Computed values

monoclinic HfO2 in P2_1/c, monoclinic, Mg_Hf–S_O complex by HSE (remark: Mg_Hf–S_O(+6) may not be converged; the host may rearrange around S_O(+6); S_O(+6) may not be converged) => binding energy (energy cost of separating the pair) for Mg_Hf^× + S_O^•••••• ⇌ (Mg_Hf–S_O)^•••••• 3.59 eV